DD-r²SCANH gives tetragonal TiGeO₄ [I4₁/a] a calculated band gap of 4.67 eV.
r2SCAN meta-GGA gives a random alloy of YSi₁₋ₓGaₓ (x = 0.767) [Cmcm] a mixing energy of -9.2 meV/atom, an interaction parameter of -0.103 eV per shared site, a net spin moment of 0.14 μB/atom, a density of 5.29 g/cm³ and a volume above Vegard's law of -0.1 %.
crystal optics for second-harmonic generation (r²SCAN+rVV10's bands, shifted to HSE06's gap) gives triclinic NbTlI₃Br₂Cl [P1] (wavelength: 2090) a walk-off of the best phase-matched direction at 2090 nm of 10.3 degrees, a birefringence at 2090 nm of 0.362 and a shortest phase-matched harmonic of 873 nm.
HSE06+SOC gives electrons in orthorhombic ZnHgTe₂ [Pmn2₁] a highest power factor over relaxation time (300 K) of 0.95 ×10¹⁰ W/(m K² s), a highest power factor over relaxation time (600 K) of 2.6 ×10¹⁰ W/(m K² s) and a highest power factor over relaxation time (900 K) of 4.8 ×10¹⁰ W/(m K² s).
r2SCAN meta-GGA predicts that orthorhombic TaHfGdO₆ [Pna2₁] has a shear modulus of 89 GPa and a Young's modulus of 229 GPa.
r2SCAN meta-GGA gives monoclinic SiP₄SeCl₂ [P2₁/c] an electronic permittivity by r2SCAN of 5.62.
r²SCAN+U predicts that monoclinic Y₃Fe₄CmO₁₂ [Pm] has an electrons per atom (filled shells, Cm 5f) of 7.1, a band centre from the valence band top (filled shells, Cm 5f) of -0.73 eV, an electrons per atom (filled shells, O 2p) of 5.0 and a band centre from the valence band top (filled shells, O 2p) of -2.68 eV.
r²SCAN with HSE06's shift predicts that amorphous In₀.₃₉Ga₀.₃Zn₀.₁₉Sn₀.₁₂Ox (remark: a learned potential made the glass) has a refractive index at 633 nm of 2.049.
r2SCAN meta-GGA gives cubic RhCa₆Ba₂ [Fm3̄m] (remark: metallic, and in good metals electrons carry most of the heat) a bulk over shear modulus of 1.93, a longitudinal sound speed of 3.07 km/s, a transverse sound speed of 1.70 km/s, a mean sound speed of 1.89 km/s, a Debye temperature of 161 K and a minimum lattice thermal conductivity of 0.29 W/(m K).
r2SCAN meta-GGA predicts that tetragonal AlAuFe₂ [I4/mmm] has an interband ε2 (0.5 eV) of 50, an interband ε2 (0.75 eV) of 39, an interband ε2 (1 eV) of 23, an interband ε2 (1.25 eV) of 21, an interband ε2 (1.5 eV) of 23 and an interband ε2 (2 eV) of 17.
HSE06 hybrid DFT gives BaLaAuSe3 [P21/m] a calculated band gap of 1.42 eV.
r2SCAN meta-GGA predicts that delafossite copper aluminum dioxide [R3̄m] (temperature: 300) has a lattice thermal conductivity in its best direction at 300 K by the Boltzmann equation in r2SCAN of 72.04 W/(m K), a mean lattice thermal conductivity with one isotope of each element at 300 K by the Boltzmann equation in r2SCAN of 62.18 W/(m K), a share of the heat-carrying phonons' scattering that is by four-phonon collisions at 300 K by the Boltzmann equation in r2SCAN of 9.7 %, a free path beyond which half of the heat is carried at 300 K by the Boltzmann equation in r2SCAN of 83.1 nm, a lattice thermal conductivity along a at 300 K by the Boltzmann equation in r2SCAN of 55.96 W/(m K) and a lattice thermal conductivity along b at 300 K by the Boltzmann equation in r2SCAN of 55.96 W/(m K). Experiment gives CuAlO2 (R-3m) a thermal conductivity of 3.5 W/(m K) (delafossite, 298 K).